Computed values

When W₇₀B₁₈Nb₁₂ metallic glass is calculated with r²SCAN (remark: a learned potential made the glass), the Kubo-Greenwood dc resistivity at room temperature is 156 μΩ·cm.
We ran r²SCAN on Cr₅CsSe₈ (C2/m) and found that its Pugh ratio (K/G) is 1.63, its P-wave velocity VP is 4.20 km/s, its vt is 2.44 km/s, its mean sound velocity vm is 2.71 km/s, its Debye temperature (ΘD) is 286 K and its minimum lattice thermal conductivity κ_min is 0.63 W m⁻¹ K⁻¹.
When UBC (Cmcm) is calculated with r²SCAN, the unscreened intraband plasma energy is 1.89 eV, the position of the lowest plasmon resonance is 18.36 eV, the plasmonic quality factor −ε1/ε2 at 633 nm is 0.03, the total solar absorptance of an opaque surface is 48 %, the T_lum (film thickness 10 nm) is 28 % and the average interband contribution to Im(ε) in the 800–2500 nm range is 32.
We ran r²SCAN on CoGeZr (P4/nmm) and found that its volume is 16 Å³ per atom.